Computed values

C13H12BrF3O2 [P21]; r2SCAN+rVV10; effective hole mass parallel to b: 9.2 m₀; m* of holes at 6° from the a-axis: 25 m₀